{"formula": "triclinic VNb2ScB4", "sg": "P1, no. 1", "xc": "r²SCAN+rVV10", "volume of the unit cell [Å³]": 89.00, "number of atoms in the cell": 8}
{"formula": "orthorhombic Ga2YN3", "sg": "Cmcm, no. 63", "xc": "MACE-MPA-0 (machine-learned potential)", "conventional cell volume [Å³]": 286.7, "number of atoms in the cell": 24, "volume per atom [Å³]": 11.95}
{"formula": "Nb4AsP3", "sg": "C2", "xc": "PET-OMAD-S (machine-learned potential)", "unit-cell volume [Å³]": 255.8, "number of formula units Z": 2}
{"formula": "zincblende boron monophosphide", "xc": "r²SCAN", "unit cell volume (Z = 4) [Å³]": 93.36}
{"formula": "orthorhombic Zr2Sr2P3Cl3", "sg": "Amm2, no. 38", "xc": "PET-OMat-S (machine-learned potential)", "conventional cell volume (20 atoms) [Å³]": 505.3}
{"formula": "monoclinic PbAtI", "sg": "Cm, no. 8", "xc": "r²SCAN+rVV10", "cell volume [Å³]": 1044, "number of formula units Z": 8}
{"formula": "tetragonal In4AsPBi2", "sg": "I-4, no. 82", "xc": "PBEsol", "unit cell volume [Å³]": 508.6, "number of formula units Z": 2}
{"formula": "Sr2AlTaO6", "sg": "P4/mmm", "xc": "r²SCAN", "unit-cell volume [Å³]": 120.8, "number of formula units Z": 1}
{"formula": "tetragonal ordered Zr0.75Ti0.25O2", "sg": "P-4m2, no. 115", "xc": "PBEsol", "unit cell volume [Å³]": 129.1, "number of atoms in the cell": 12, "volume per atom [Å³]": 10.76}
{"formula": "Pb2VO4", "sg": "I4/mmm", "xc": "MACE-MPA-0 (machine-learned potential)", "conventional cell volume (14 atoms) [Å³]": 200.9}
{"formula": "cubic PtWHf2", "sg": "Fm-3m, no. 225", "xc": "MACE-MPA-0 (machine-learned potential)", "unit-cell volume [Å³]": 286.4, "number of atoms in the cell": 16}
{"formula": "tetragonal Mg2AgCa3", "sg": "P4/mmm, no. 123", "xc": "PBEsol", "unit cell volume [Å³]": 168.2, "number of formula units Z": 1}